Computed values

TlAg2MnS4 [I-42m] by DFT-r2SCAN -> energy above hull 108 meV/atom, cohesive energy 3.19 eV/atom, states at Fermi level 0.25 per eV per atom, unenhanced Sommerfeld coefficient 4.72 mJ/(mol K²), density 5.39 g/cm³, formation energy with spin-orbit coupling -0.313 eV/atom
CrO4Sr [P2_1/c, monoclinic] by DFT-r2SCAN -> vibrational entropy (50 K) 13.2 J/(mol K), vibrational entropy (100 K) 42.6 J/(mol K), vibrational entropy (200 K) 95.4 J/(mol K), vibrational entropy (298 K) 136.2 J/(mol K), vibrational entropy (600 K) 222.6 J/(mol K), vibrational entropy (1000 K) 294.0 J/(mol K)
AgCoF3 [R-3c] by r2SCAN+U -> vibrational entropy (50 K) 21.0 J/(mol K), vibrational entropy (100 K) 56.0 J/(mol K), vibrational entropy (200 K) 115.0 J/(mol K), vibrational entropy (298 K) 157.5 J/(mol K), vibrational entropy (600 K) 239.5 J/(mol K), vibrational entropy (1000 K) 302.0 J/(mol K)
La2Ni4SbSn3 [P-4m2, tetragonal] by DFT-r2SCAN -> energy above hull 55 meV/atom, cohesive energy 4.47 eV/atom, states at Fermi level 0.58 per eV per atom, unenhanced Sommerfeld coefficient 13.7 mJ/(mol K²), density 8.09 g/cm³, formation energy with spin-orbit coupling -0.594 eV/atom